TlMnF4 [C2/c]
functional: r2SCAN+U
entropy of lattice vibrations at 50 K: 33.0 J/(mol K)
entropy of lattice vibrations at 100 K: 75.0 J/(mol K)
entropy of lattice vibrations at 200 K: 142.2 J/(mol K)
entropy of lattice vibrations at 298 K: 190.8 J/(mol K)
entropy of lattice vibrations at 600 K: 287.4 J/(mol K)
entropy of lattice vibrations at 1000 K: 361.8 J/(mol K)

Ni4MgSb [C2/m], keeping the Ni4ZnSb lattice
functional: PBEsol+DMFT
Sommerfeld coefficient γ: 12.114 mJ/(mol K²)

La9ScSn2 [P4/mmm]
functional: r2SCAN meta-GGA
ΔE_hull: 44 meV atom⁻¹
E_coh: 4.16 eV/atom
electronic density of states at the Fermi level N(E_F): 1.09 per eV per atom
bare Sommerfeld coefficient: 30.8 mJ/(mol K²)
mass density: 6.41 g/cm^3
SOC-corrected formation energy: -0.335 eV/atom

ScAgIn2 [P4/mmm]
functional: r2SCAN, harmonic
r2SCAN ratio of the top to the bottom of the first phonon gap (1 if gapless): 1.23
zero-point energy (r2SCAN): 21.5 meV atom⁻¹
phonon entropy at 298 K calculated with r2SCAN: 170.0 J/(mol K)

Ba2RhPtIn4 [Amm2]
functional: r2SCAN meta-GGA
ΔE_hull: 0.0 meV atom⁻¹
E_coh: 3.79 eV/atom
electronic density of states at the Fermi level N(E_F): 0.45 per eV per atom
bare Sommerfeld coefficient: 8.56 mJ/(mol K²)
mass density: 8.06 g/cm^3
SOC-corrected formation energy: -0.680 eV/atom

Hf5Os4Co [P4/mmm]
functional: PBEsol+DMFT
Sommerfeld coefficient γ: 10.05 mJ/(mol K²)

Sr4RhAu [P4/mmm]
functional: r2SCAN meta-GGA
ΔE_hull: 28 meV atom⁻¹
E_coh: 3.05 eV/atom
electronic density of states at the Fermi level N(E_F): 0.21 per eV per atom
bare Sommerfeld coefficient: 2.94 mJ/(mol K²)
mass density: 5.24 g/cm^3
SOC-corrected formation energy: -0.378 eV/atom

LaMgNi2Ge2 [P-3m1]
functional: r2SCAN meta-GGA
ΔE_hull: 15 meV atom⁻¹
E_coh: 4.40 eV/atom
electronic density of states at the Fermi level N(E_F): 0.63 per eV per atom
bare Sommerfeld coefficient: 8.94 mJ/(mol K²)
mass density: 6.68 g/cm^3

TaMoCo5Cu [P4/mmm]
functional: PBEsol+DMFT
Sommerfeld coefficient γ: 19.256 mJ/(mol K²)

W2VSe6 [C2/m]
functional: PBEsol+DMFT
Sommerfeld coefficient γ: 27.279 mJ/(mol K²)

BaNi12B6 [R-3m]
functional: r2SCAN meta-GGA
ΔE_hull: 0.0 meV atom⁻¹
E_coh: 5.32 eV/atom
electronic density of states at the Fermi level N(E_F): 0.47 per eV per atom
bare Sommerfeld coefficient: 21.1 mJ/(mol K²)
mass density: 7.62 g/cm^3

LaNiO2 [P4/mmm], at 10 GPa
functional: PBEsol+DMFT
Sommerfeld coefficient γ: 24.628 mJ/(mol K²)

ZrNi2Si2 [I4/mmm]
functional: PBEsol+DMFT
Sommerfeld coefficient γ: 6.500 mJ/(mol K²)

Sc2AsI2 [P-3m1]
functional: r2SCAN+rVV10
ΔE_hull: 0.0 meV atom⁻¹
E_coh: 4.41 eV/atom
electronic density of states at the Fermi level N(E_F): 0.34 per eV per atom
bare Sommerfeld coefficient: 4.00 mJ/(mol K²)
mass density: 5.03 g/cm^3
SOC-corrected formation energy: -1.519 eV/atom

Nb3Hf3GeSi2 [P-62m], keeping the Zr3Hf3GeSi2 lattice
functional: PBEsol+DMFT
Sommerfeld coefficient γ: 12.006 mJ/(mol K²)

amorphous BAlMgSiOxNy (B:Al:Mg:Si = 54:28:13:5, O:N = 75:25)
functional: r2SCAN+rVV10
remark: a learned potential made the glass
vibrational entropy S_vib at 300 K: 1.47 k_B per atom
zero-point vibrational energy (ZPVE): 114 meV atom⁻¹

B2 ScPt [Pm-3m]
functional: PET-OMAD-S (machine-learned potential)
directionally averaged linear coefficient of thermal expansion (CTE) at 300 K: 14.96 10⁻⁶/K
Grüneisen parameter at 300 K: 2.688
isobaric heat capacity at 300 K: 49.46 J/(mol K)
absolute entropy at 298.15 K: 85.44 J/(mol K)

magnesium selenide (MgSe) [R3m]
functional: r2SCAN+rVV10
heat capacity at constant volume (50 K): 14.2 J/(mol K)
heat capacity at constant volume (100 K): 28.0 J/(mol K)
heat capacity at constant volume (200 K): 41.4 J/(mol K)
heat capacity at constant volume (298 K): 45.8 J/(mol K)
heat capacity at constant volume (600 K): 48.8 J/(mol K)
heat capacity at constant volume (1000 K): 49.4 J/(mol K)
experiment: MgSe (rock salt, Fm-3m): heat capacity = 47.98 J/(mol K) (298 K)

Sc3NiAl3Sn2 [P-62m]
functional: r2SCAN meta-GGA
ΔE_hull: 35 meV atom⁻¹
E_coh: 4.40 eV/atom
electronic density of states at the Fermi level N(E_F): 0.59 per eV per atom
bare Sommerfeld coefficient: 12.51 mJ/(mol K²)
mass density: 4.96 g/cm^3
SOC-corrected formation energy: -0.618 eV/atom

Y2N [R-3m]
functional: a learned potential, harmonic, at constant volume, without any electrons' part, on a structure that the potential relaxed and DFT didn't
harmonic phonon heat capacity at 298 K calculated with a machine-learned potential: 66.3 J/(mol K)

YPt2Zn3 [P6/mmm]
functional: r2SCAN meta-GGA
ΔE_hull: 0.0 meV atom⁻¹
E_coh: 4.12 eV/atom
electronic density of states at the Fermi level N(E_F): 0.44 per eV per atom
bare Sommerfeld coefficient: 6.18 mJ/(mol K²)
mass density: 10.99 g/cm^3
SOC-corrected formation energy: -0.786 eV/atom

GaAlBi [P2_1/m]
functional: r2SCAN meta-GGA
ΔE_hull: 155 meV atom⁻¹
E_coh: 2.77 eV/atom
electronic density of states at the Fermi level N(E_F): 0.35 per eV per atom
bare Sommerfeld coefficient: 2.49 mJ/(mol K²)
mass density: 7.24 g/cm^3
SOC-corrected formation energy: 0.152 eV/atom

UReC2 [Pnma]
functional: r2SCAN meta-GGA
ΔE_hull: 0.0 meV atom⁻¹
E_coh: 7.32 eV/atom
electronic density of states at the Fermi level N(E_F): 0.48 per eV per atom
bare Sommerfeld coefficient: 4.56 mJ/(mol K²)
mass density: 15.09 g/cm^3
SOC-corrected formation energy: -0.292 eV/atom

NiAs-type molybdenum mononitride (MoN)
functional: PBEsol+DMFT
Sommerfeld coefficient γ: 2.426 mJ/(mol K²)